First-principles data

With PBE, we obtain for hexagonal GaInO<sub>3</sub> (P6<sub>3</sub>/mmc) a volume of the unit cell of 122.1 Å³, a number of formula units Z of 2 and a volume per atom of 12.21 Å³. Calculations on hexagonal AlMo<sub>2</sub>VC<sub>2</sub> (P6<sub>3</sub>/mmc) with r2SCAN yield a volume of the unit cell of 141.0 Å³ and a number of formula units Z of 2. Calculations on rhombohedral LiRhC<sub>2</sub>O<sub>6</sub> (R-3) with r2SCAN yield a volume of the unit cell (hexagonal axes, Z = 3) of 273.6 Å³. Calculations on hexagonal Ir<sub>6</sub>YbSi<sub>4</sub> (P-6m2) with r2SCAN yield a volume of the unit cell (11 atoms) of 160.8 Å³. With rev-vdW-DF2, we obtain for 3R-MoSSe (R3m) a volume of the unit cell (hexagonal axes, Z = 3) of 172.2 Å³. With revPBE, we obtain for trigonal PtPdTe<sub>2</sub> (P-3m1) a volume of the unit cell (Z = 1) of 92.36 Å³. Calculations on triclinic MoThHgSe<sub>6</sub> (P1) with r²SCAN+rVV10 yield a volume of the unit cell of 1945 Å³ and a number of atoms in the cell of 72. Calculations on full-Heusler SnRu<sub>2</sub>Zr with PET-OMAD-S (machine-learned potential) yield a volume of the unit cell of 261.1 Å³ and a number of atoms in the cell of 16. With r2SCAN, we obtain for cubic ordered Ge<sub>0.5</sub>Si<sub>0.5</sub>O<sub>2</sub> (F-43m) a volume of the unit cell (24 atoms) of 450.0 Å³ and a volume per atom of 18.75 Å³. With r2SCAN, we obtain for hexagonal Pt<sub>2</sub>Rh<sub>3</sub>Sr (P6/mmm) a volume of the unit cell (6 atoms) of 107.5 Å³ and a volume per atom of 17.91 Å³. With SevenNet-0+D3(BJ) (machine-learned potential), we obtain for SrCaCdAsSb (Cmc21) a volume of the unit cell of 565.4 Å³, a number of atoms in the cell of 20 and a volume per atom of 28.27 Å³. With MACE-MPA-0 (machine-learned potential), we obtain for orthorhombic Mo<sub>3</sub>Al<sub>2</sub>Nb<sub>3</sub> (Immm) a volume of the unit cell (16 atoms) of 264.3 Å³. With r2SCAN, we obtain for trigonal AlCa<sub>3</sub>Li<sub>2</sub> (P-3m1) a volume of the unit cell (Z = 2) of 346.7 Å³. With PET-OMat-S (machine-learned potential), we obtain for monoclinic Ga<sub>13</sub>Fe (C2/m) a volume of the unit cell of 509.9 Å³ and a number of formula units Z of 2. Calculations on tetragonal HgMn<sub>4</sub>SeTe<sub>4</sub> (I-4) with MACE-MPA-0 (machine-learned potential) (remark: not the ground state) yield a volume of the unit cell (Z = 2) of 642.4 Å³. With PET-OMat-S (machine-learned potential), we obtain for trigonal ordered Hf<sub>0.5</sub>Zr<sub>0.5</sub>N (P-3m1) a volume of the unit cell (12 atoms) of 142.7 Å³ and a volume per atom of 11.89 Å³. Calculations on monoclinic GaAlS<sub>2</sub>Se (Cc) with r2SCAN yield a volume of the unit cell of 493.5 Å³, a number of atoms in the cell of 20 and a volume per atom of 24.68 Å³. Calculations on orthorhombic Al<sub>4</sub>Pt (Ccce) with PBEsol yield a volume of the unit cell (Z = 4) of 349.1 Å³. With PBEsol, we obtain for trigonal AlNi<sub>2</sub>KO<sub>6</sub> (P-31m) a volume of the unit cell of 129.6 Å³ and a number of atoms in the cell of 10. Calculations on orthorhombic Ca<sub>2</sub>SnO<sub>4</sub> (calcium orthostannate) (Pbam) with BLYP yield a volume of the unit cell (14 atoms) of 193.5 Å³. With HSE06, we obtain for monoclinic BiB<sub>2</sub>O<sub>3</sub>F<sub>3</sub> (Cm) a volume of the unit cell of 195.7 Å³ and a number of formula units Z of 2. Calculations on rhombohedral BVCGe (R3m) with PBE+D3(BJ) yield a volume of the unit cell (hexagonal axes, 12 atoms) of 137.9 Å³ and a volume per atom of 11.49 Å³. Calculations on cubic AlSrBr<sub>6</sub> (Fm-3m) with r2SCAN yield a volume of the unit cell of 1325 Å³ and a number of formula units Z of 4. With r2SCAN, we obtain for ThNi2In2 (P4/nmm) a volume of the unit cell (Z = 2) of 198.9 Å³. With r2SCAN, we obtain for tetragonal RuTa<sub>2</sub>H (I4/mcm) a volume of the unit cell of 212.6 Å³ and a number of formula units Z of 4. With r²SCAN+rVV10, we obtain for sulphotsumoite (Bi<sub>3</sub>Te<sub>2</sub>S) a volume of the unit cell of 388.2 Å³ and a number of atoms in the cell of 12. With r²SCAN+rVV10, we obtain for GaCrS2 (R3m) a volume of the unit cell (hexagonal axes) of 219.6 Å³ and a number of atoms in the cell of 12. With revPBE, we obtain for MgZn2-type Ru<sub>2</sub>Gd a volume of the unit cell (Z = 4) of 220.3 Å³. With r²SCAN+rVV10, we obtain for orthorhombic Ba(OH)<sub>2</sub> (barium hydroxide) (Imm2) a volume of the unit cell of 134.9 Å³ and a number of atoms in the cell of 10. Calculations on tetragonal AgMnSrP (P4/nmm) with r2SCAN yield a volume of the unit cell (8 atoms) of 176.5 Å³. With r2SCAN, we obtain for hexagonal Cr<sub>6</sub>Ti<sub>5</sub>HfGe<sub>6</sub> (P-62m) a volume of the unit cell (54 atoms) of 825.1 Å³. Calculations on trigonal Ni<sub>2</sub>HgK<sub>3</sub>F<sub>9</sub> (P-3m1) with r²SCAN+U yield a volume of the unit cell of 218.2 Å³ and a number of formula units Z of 1.